DFT results

With r2SCAN meta-GGA, we obtain for Cu$_4$Cd$_2$Si$_2$TeSe$_7$ (Cm) a conventional cell volume of 751.4 Å³, a number of formula units Z of 2 and a volume per atom of 23.48 Å³.
With r2SCAN meta-GGA, we obtain for wurtzite CdSe (P6$_3$mc) a conventional cell volume (4 atoms) of 115.5 Å³.
With DFT (PBEsol), we obtain for L21 ScCu$_2$In a conventional cell volume of 252.6 Å³ and a number of formula units Z of 4.
With r2SCAN meta-GGA, we obtain for Fe$_2$Ga$_8$AlIn (I4/m) a conventional cell volume of 401.5 Å³ and a number of formula units Z of 2.
With r2SCAN+U, we obtain for CaCo$_2$O$_4$ (P2$_1$/m) a conventional cell volume of 149.5 Å³ and a number of atoms in the cell of 14.
Calculations on KCu$_2$InCl$_8$ (P$\bar{1}$) with r2SCAN+rVV10 yield a conventional cell volume of 321.0 Å³ and a number of formula units Z of 1.
Calculations on Ga$_4$Te (P$\bar{3}$m1) with r2SCAN meta-GGA yield a conventional cell volume (10 atoms) of 250.1 Å³ and a volume per atom of 25.01 Å³.
Calculations on AuSc7Hf16N16 (Fmmm) with r2SCAN meta-GGA yield a conventional cell volume (160 atoms) of 2259 Å³ and a volume per atom of 14.12 Å³.
With revPBE, we obtain for V$_4$HCl (P$\bar{1}$) a conventional cell volume (Z = 1) of 74.69 Å³ and a volume per atom of 12.45 Å³.
Calculations on C$_{14}$H$_{12}$N$_2$O$_4$ (P$\bar{1}$) with PET-OMAD-S+D3(BJ) (machine-learned potential) yield a conventional cell volume of 286.8 Å³, a number of formula units Z of 1 and a volume per atom of 8.964 Å³.
With DFT (PBEsol), we obtain for SrPbTiSnO$_6$ (Pmmm) a conventional cell volume (Z = 1) of 126.9 Å³ and a volume per atom of 12.69 Å³.
Calculations on Ge$_9$C (R3m) with PET-MAD-S 1.6 (machine-learned potential) yield a conventional cell volume (hexagonal axes, 30 atoms) of 619.7 Å³ and a volume per atom of 20.66 Å³.
With r2SCAN+rVV10, we obtain for LiIn3Cl4 (Pmn21) a conventional cell volume of 420.2 Å³ and a number of atoms in the cell of 16.
With rVV10, we obtain for Cr$_3$CoTe$_8$ (C2/m) a conventional cell volume of 624.7 Å³ and a number of atoms in the cell of 24.
With DFT-LDA, we obtain for GaAlB$_2$P$_4$ (Pmm2) a conventional cell volume (8 atoms) of 146.1 Å³.
With PBEsol+D3, we obtain for C$_2$H$_6$N$_{10}$S$_2$ (P$\bar{1}$) a conventional cell volume of 198.5 Å³, a number of atoms in the cell of 20 and a volume per atom of 9.927 Å³.